Simulation summary

With r²SCAN, we obtain for CaCu5-type SrCu5 in P6/mmm an absorption of a small sphere in water (400 to 700 nm) of 28 μm²/μm³ and an absorption of a small sphere in water (700 to 1350 nm) of 3.6 μm²/μm³. Calculations on Al vacancy in amorphous Al2O3 (mean over sites) with HSE (remark: this method missed its lab check; a learned potential made the glass; only 1 of 6 sites gave a value) yield a vertical level above valence band (charge -2 to -1) of 0.79 eV and a vertical level below conduction band (charge -2 to -1) of 4.88 eV.